We ran r2SCAN+rVV10 on I12NaRuSc6 [P1, no. 1] and found that its unit cell volume (20 atoms) is 667.2 Å³.
We ran r2SCAN on Li2ThP2 [P-3m1] and found that its cell volume V (Z = 1) is 103.9 Å³.
When LaCuGe3 [I4mm] is calculated with LDA, the unit-cell volume is 186.4 Å³ and the number of atoms in the cell is 10.
We ran r2SCAN+rVV10 on Cd3Cl2In2Te5 [Pmma, no. 51] and found that its unit cell volume is 800.9 Å³ and its number of atoms in the cell is 24.
When AlC2PbTi4 [P-6m2, no. 187] is calculated with rVV10, the volume of the unit cell is 120.5 Å³, the number of atoms in the cell is 8 and the volume per atom is 15.07 Å³.
We ran PET-OMAD-S (machine-learned potential) on RuTi3 [Pm-3n, no. 223] and found that its conventional cell volume (8 atoms) is 121.5 Å³.
We ran MACE-MPA-0 (machine-learned potential) on UCo2Ni2Sn [Imm2] and found that its unit cell volume (12 atoms) is 173.8 Å³.
When MoO6Te [R-3, no. 148] is calculated with r2SCAN+U, the unit-cell volume (hexagonal axes) is 288.7 Å³ and the number of formula units Z is 3.
When D022 Ni3V [I4/mmm, no. 139] is calculated with vdW-DF-cx, the unit-cell volume (Z = 2) is 86.56 Å³.
When AlC2GaMn6 [P4/mmm, no. 123] is calculated with SevenNet-0 (machine-learned potential), the unit-cell volume is 110.9 Å³ and the number of formula units Z is 1.
When AsNbO4 [I41/a, no. 88] is calculated with PBEsol, the cell volume is 263.6 Å³ and the number of formula units Z is 4.
We ran PBEsol on β-germanium(IV) nitride and found that its cell volume V is 175.8 Å³ and its number of atoms in the cell is 14.